Computed values

According to r2SCAN+U, Mo13O33 (P1) has a magnetic moment per atom of 0.00 μ_B/atom.
According to r2SCAN+rVV10, Rb2IrBr5Cl (I4mm) has a magnetic moment per atom of 0.11 μ_B/atom.
At the r2SCAN+SOC level, VCuO2 (P63/mmc) shows a magnetic moment per atom of 0.47 μ_B/atom.
According to EV93, Fe3Ru2Pt4Ni3 (P2/m) (remark: not the ground state) has a magnetic moment per atom of 1.11 μ_B/atom.
At the r2SCAN+U+rVV10 level, CsCaTiBr6 (C2) shows a magnetic moment per atom of 0.11 μ_B/atom.
According to DFT (r2SCAN), η6-Cu5Sn4 (C2) has a magnetic moment per atom of 0.00 μ_B/atom.
At the DFT (r2SCAN) level, Ta5Ge3 (I4/mcm) shows a magnetic moment per atom of 0.00 μ_B/atom.
At the DFT (r2SCAN) level, Cr5Te6Se2 (C2/m) shows a magnetic moment per atom of 1.12 μ_B/atom.